Computed values

At the rigid-ion Morse (force field) level, ordered Mg0.5Zn0.5O (Cmmm) shows a volume of the unit cell of 198.1 Å³ and a number of atoms in the cell of 16.
At the r2SCAN+rVV10 level, ordered Sb2Se2.5S0.5 (P21/c) shows a unit cell volume of 1100 Å³ and a number of atoms in the cell of 40.
At the r2SCAN level, SrIrPb3 (I4mm) shows a cell volume (Z = 2) of 286.5 Å³ and a volume per atom of 28.65 Å³.
According to PBEsol, MgTiN2 (R-3m) has a conventional cell volume (hexagonal axes) of 116.0 Å³, a number of atoms in the cell of 12 and a volume per atom of 9.669 Å³.
At the r2SCAN level, ScTi2TaN4 (P2/m) shows a volume of the unit cell (8 atoms) of 81.28 Å³.
According to r2SCAN, Ni9Pt (P2/m) has a unit-cell volume (50 atoms) of 556.5 Å³ and a volume per atom of 11.13 Å³.
At the r2SCAN level, TiTa4N5 (I4/m) shows a volume of the unit cell of 208.8 Å³, a number of formula units Z of 2 and a volume per atom of 10.44 Å³.
According to rev-vdW-DF2, TeS2 (C2) (remark: doubtful: it relaxed to a cell whose proportions differ from the given one's by over 8%) has a cell volume V (Z = 2) of 153.3 Å³.
At the PET-OMat-S (machine-learned potential) level, HfTaSi4 (Pmma) shows a unit cell volume (Z = 2) of 188.6 Å³.
At the rVV10 level, HgB2Si8N8 (P-3m1) shows a unit cell volume (19 atoms) of 371.4 Å³.
According to PBE+D3(BJ), Mo2VS4Se2 (Cm) has a conventional cell volume of 316.2 Å³ and a number of formula units Z of 2.
At the PET-OMAD-S (machine-learned potential) level, Li8GeO6 (P63cm) shows a unit cell volume (Z = 2) of 277.8 Å³.
According to WC, ordered Ga0.25Al0.75Sb (P-43m) has a unit cell volume (8 atoms) of 236.3 Å³.
At the PBE+D3(BJ) level, TaW3S7Se (P3m1) shows a conventional cell volume (Z = 1) of 216.2 Å³ and a volume per atom of 18.02 Å³.
According to PBEsol, TiMoN (P3m1) has a cell volume V (3 atoms) of 35.88 Å³ and a volume per atom of 11.96 Å³.
At the EAM (force field) level, Au6Ag (C2/m) shows a unit cell volume (14 atoms) of 236.4 Å³.